Calculated properties

AgAuInNi in I$\bar{4}$m2, No. 119 by r2SCAN-L → unit-cell volume (8 atoms) 133.8 Å³
Mo$_3$Nb$_5$ in R32, No. 155 by PBEsol → volume of the conventional unit cell (hexagonal axes) 408.7 Å³, number of formula units Z 3
Fe$_2$Ir in Cmcm, No. 63 by r²SCAN → unit cell volume (12 atoms) 156.2 Å³
CeGa$_3$Ir in Fmm2, No. 42 by rMS-RPBEl → unit cell volume 379.2 Å³, number of formula units Z 4
Cu$_7$Si$_2$ in P$\bar{3}$m1, No. 164 by r²SCAN → unit cell volume (9 atoms) 104.9 Å³
BaLaO$_3$OsScSi in Pbcm, No. 57 by r²SCAN → unit-cell volume (Z = 4) 551.0 Å³
SrYAu2Ga4 in Amm2 by r²SCAN → cell volume (16 atoms) 320.6 Å³
dicobalt phosphide in Fm$\bar{3}$m, No. 225 by r²SCAN → cell volume 133.1 Å³, number of atoms in the cell 12
FO$_4$Sm$_3$ in R$\bar{3}$m, No. 166 by r²SCAN → cell volume (hexagonal axes, Z = 6) 694.1 Å³, volume per atom 14.46 Å³
AgAu$_2$Ru in I$\bar{4}$m2, No. 119 by HSE06 → conventional cell volume 135.4 Å³, number of formula units Z 2, volume per atom 16.92 Å³
Au$_2$FeIn$_2$ in P$\bar{3}$m1, No. 164 by PBEsol → volume of the conventional unit cell 97.53 Å³, number of formula units Z 1, volume per atom 19.51 Å³
AsRuSe in P2$_1$/c, No. 14 by r²SCAN → cell volume 211.9 Å³, number of formula units Z 4
ClCsHORb in P1, No. 1 by r²SCAN → unit cell volume (5 atoms) 136.9 Å³
K3HgCd2Sb3 in P-62m by HSEsol → unit-cell volume 309.9 Å³, number of formula units Z 1
Fe$_2$NiO$_6$Ti in R$\bar{3}$, No. 148 by r2SCAN+rVV10 → unit-cell volume (hexagonal axes) 595.2 Å³, number of atoms in the cell 60
Cd2Zn2Te3Se in C2 by HSE06+D3 → volume of the unit cell 461.8 Å³, number of formula units Z 2